corundum-type divanadium trioxide / DFT (r2SCAN) / volume of the unit cell (hexagonal axes, 30 atoms): 297.6 Å³